Bi1 In2 La1 Te4 (space group P2/m) | vdW-DF-cx | volume of the conventional unit cell (8 atoms): 278.9 Å³
AgInGaSn (space group Pmm2) | DFT (r2SCAN) | unit-cell volume (Z = 1): 87.96 Å³ | volume per atom: 21.99 Å³
O6 Ru1 Ti1 V2 (space group R3) | PET-OMat-S (machine-learned potential) | unit cell volume (hexagonal axes, Z = 3): 320.3 Å³ | volume per atom: 10.68 Å³
InAlN2 (space group P3m1) | PET-MAD-S 1.6 (machine-learned potential) | volume of the unit cell (4 atoms): 51.50 Å³
MgInSn3 (space group Ama2) | DFT (r2SCAN) | cell volume V (20 atoms): 578.4 Å³ | volume per atom: 28.92 Å³
Cu1 Fe1 Lu2 O5 (space group Pmn2_1) | r²SCAN+U | volume of the unit cell: 237.1 Å³ | number of formula units Z: 2
C2H6Zn (space group P2_1/c) | r²SCAN+D4 | unit cell volume: 169.0 Å³ | number of atoms in the cell: 18
Hf2 Nb1 O9 Sr3 (space group P-3m1) | revPBE | volume of the conventional unit cell (Z = 1): 213.8 Å³ | volume per atom: 14.26 Å³
Al1 I1 Th1 (space group P-3m1) | r²SCAN+rVV10 | unit-cell volume (Z = 2): 187.6 Å³ | volume per atom: 31.27 Å³
Ag1 Cs1 Se2 Zn1 (space group I-4m2) | DFT (PBEsol) (remark: doubtful: it relaxed to a cell whose proportions differ from the given one's by over 8%) | volume of the unit cell (Z = 2): 258.7 Å³
Ag1 Al2 Li1 O8 Zn4 (space group P2_1) | DFT (r2SCAN) | conventional cell volume: 369.6 Å³ | number of atoms in the cell: 32
HoCuAl (space group P-62m) | DFT (r2SCAN) | unit-cell volume (9 atoms): 167.2 Å³